First-principles data

r2SCAN+U with spin-orbit coupling run on MoF3 in R-3c finished: spin canting angle = 6.49 °, net canted moment per magnetic ion = 0.325 μB